* Mo2O3 (#61): r2SCAN+U B0 203 GPa
* Co3Ga2Al (#123): r²SCAN imaginary part of the relative permittivity at 633 nm 17
* HfSe2S (#11), start: HSE06: GW (G₀W₀@HSE06) calculated Eg 1.12 eV
* LaIrO3 (#62): r2SCAN shifted to the HSE06 gap refractive index n (λ → ∞) 2.64, optical dielectric constant 6.95, index of refraction at 589 nm 2.88, birefringence in the long-wavelength limit 0.084, optical anisotropy Δn (589 nm) 0.126, photon energy at which the direct absorption coefficient reaches 1 μm⁻¹ 2.62 eV
* LaMn2In2B (#123): LAK magnetic moment per atom 0.94 μB/atom
* LiSi3P3 (Pbam): HSE06 calculated direct band gap 2.21 eV
* Fm-3m SnF3 (100) on I4/mmm Ca4As2O (001): r2SCAN+rVV10 work of separation per unit area 1.83 J/m^2, closest atomic contact across the interface 2.19 Å, interface dipole barrier 1.17 eV
* C10H7F3O3 (#2): r2SCAN+rVV10 Bader volume averaged over C sites 8.7 Å3, Bader volume averaged over H sites 5.5 Å3, Bader volume averaged over O sites 15.3 Å3, Bader volume averaged over F sites 14.8 Å3
* CdSiAsP (#9): r²SCAN elastic stiffness constant C44 52.6 GPa, elastic stiffness constant C55 52.6 GPa, elastic stiffness constant C66 31.1 GPa, elastic stiffness constant C15 -1.2 GPa, elastic stiffness constant C25 1.2 GPa, elastic stiffness constant C35 -1.2 GPa
* Lu8Ge3VO20 (P1): r²SCAN G 54 GPa, Young's modulus 132 GPa
* 4H-SiC (#186), silicon-on-carbon antisite adjacent to a scandium-on-silicon substitution: r²SCAN association energy (isolated defects minus complex) for (Sc_Si-Si_C)^{•} formed from Sc_Si^{×} + Si_C^{•} 0.93 eV, association energy (isolated defects minus complex) for (Sc_Si-Si_C)^{×} formed from Sc_Si^{×} + Si_C^{×} 0.55 eV, association energy (isolated defects minus complex) for (Sc_Si-Si_C)′ formed from Sc_Si′ + Si_C^{×} -0.30 eV
* ScIrGa2 (#63), -3% [010] uniaxial strain: vdW-DF2 (remark: doubtful: it relaxed to a cell whose proportions differ from the given one's by over 8%) density of electronic states g(E) within roughly 0.2 eV on either side of the Fermi level 0.605 states/eV per atom, energy relative to the unstrained structure 4.007 meV per atom, uniaxial stress σ (positive in tension) -2.152 GPa
* K2Zn2Be2Si3O11 (#74): r2SCAN shifted to the HSE06 gap refractive index n (λ → ∞) 1.61, optical dielectric constant 2.61, index of refraction at 589 nm 1.63, birefringence in the long-wavelength limit 0.016, optical anisotropy Δn (589 nm) 0.017, νd 68
* HfAgCu4 (#216): PBEsol B0 163 GPa
* Ba6Gd2W3O18 (#166): r²SCAN magnetic moment per atom 0.48 μB/atom
* MgHgSe2 (Pmn21): r2SCAN + spin-orbit coupling (remark: The undoped crystal's own electrons and holes change the coefficient by 10 μV/K or more up to 10¹⁸ per cm³ at 900 K, and the second set's often at heavier doping and lower temperature too. Those values hang on the gap, and on giving electrons and holes the same relaxation time. r2SCAN usually makes a gap too narrow. HSE06 gives these bands a gap of 1.28 eV) thermopower of the undoped material at 600 K assuming DOS-proportional scattering -706 μV/K, thermopower of the undoped material at 900 K assuming DOS-proportional scattering -472 μV/K
* C14H16N2O2 (#15): r2SCAN+rVV10 energy above the convex hull 183 meV per atom, E_coh 4.88 eV/atom, D_calc 1.38 g cm⁻³
* Co2Pd2Cu3 (#44), -1% [100] uniaxial strain: r²SCAN density of electronic states g(E) within roughly 0.2 eV on either side of the Fermi level 0.639 states/eV per atom, spin polarization around the Fermi energy -53.81 %, max. atomic spin moment ms 2.109 μB, energy relative to the unstrained structure 5.923 meV per atom, uniaxial stress σ (positive in tension) -1.734 GPa
* CsLiCdSe2 (#119), (105) surface plane: r2SCAN+rVV10 E_surf 0.45 J/m^2
* Zr4Sn2CN (P-3m1): r²SCAN unscreened plasma energy of the conduction electrons 4.89 eV, unscreened plasma energy (minimum over polarisation directions) 2.89 eV, lowest-energy plasmon 16.10 eV, solar-weighted absorptance of an optically thick sample 43 %, visible light transmittance of a 10 nm film 25 %, bandwidth of hyperbolic dispersion 0.00 eV
* MgV2O4 (#88), (110) surface plane, outermost layer half a layer of Mg, subsurface V2O4, pattern: 2 of 2 that end so, from the bulk band edges: r2SCAN+U VBM depth below vacuum 4.22 eV
* ThPt3Si (#107): r²SCAN Th quadrupolar asymmetry parameter ηQ 0.00, EFG Vzz (Si) -2.02 ×10²¹ V/m², Si quadrupolar asymmetry parameter ηQ 0.00
* CdSnAsP (#160), p-type carriers: r2SCAN + spin-orbit coupling (remark: The undoped crystal's own electrons and holes change the coefficient by 10 μV/K or more up to 10²⁰ per cm³ at 300 K, up to 10²⁰ at 600 K and up to 10²⁰ at 900 K, and the second set's often at heavier doping and lower temperature too. Those values, of which some even have their sign reversed, hang on the overlap, and on giving electrons and holes the same relaxation time. r2SCAN can close a real gap. HSE06 gives these bands a gap of 0.05 eV) Seebeck coefficient α for a doping density of 1e+18/cm³ at 300 K -28 μV/K, Seebeck coefficient α for a doping density of 1e+19/cm³ at 300 K -6 μV/K, Seebeck coefficient α for a doping density of 1e+20/cm³ at 300 K 98 μV/K, Seebeck coefficient α for a doping density of 1e+21/cm³ at 300 K 35 μV/K
* Zr4Fe7Ge6 (#229): r²SCAN DOS at the Fermi level 0.37 per eV per atom